DFT results

In4B4As3P5 (Pmm2)
functional: PBE+D3
unit cell volume: 301.1 Å³
number of formula units Z: 1

CCl2N2Sr2 (C2/m, #12)
functional: r2SCAN+rVV10
cell volume (Z = 2): 291.6 Å³

BiIn2Sb (I-42d, #122)
functional: HSE
volume of the unit cell (Z = 4): 586.9 Å³
volume per atom: 36.68 Å³

Mn3C (trimanganese carbide) (Pnma, #62)
functional: LDA
remark: doubtful
volume of the conventional unit cell: 138.0 Å³
number of atoms in the cell: 16

Be2BiGe2Sb3 (C2, #5)
functional: MACE-MPA-0 (machine-learned potential)
volume of the unit cell (16 atoms): 425.3 Å³

delafossite silver aluminum oxide (R-3m, #166)
functional: CHGNet 0.3.0 (machine-learned potential)
unit cell volume (hexagonal axes): 136.9 Å³
number of atoms in the cell: 12

BaGaAl (P4/nmm)
functional: HISS
unit cell volume (Z = 2): 167.2 Å³

NbMoSe2Te2 (P3m1)
functional: rev-vdW-DF2
unit cell volume: 142.4 Å³
number of formula units Z: 1

Lu2MnO6Ti (P21/c, #14)
functional: r2SCAN+U
unit cell volume: 228.2 Å³
number of atoms in the cell: 20
volume per atom: 11.41 Å³

SnVY (P4/nmm, #129)
functional: r²SCAN
conventional cell volume (Z = 2): 140.2 Å³
volume per atom: 23.37 Å³

Ba8Sn2Zn (C2/m, #12)
functional: r²SCAN
unit cell volume (22 atoms): 1011 Å³

Mn2RuAuSb2 (P-4m2)
functional: GGA-PBEsol
unit cell volume (Z = 1): 115.8 Å³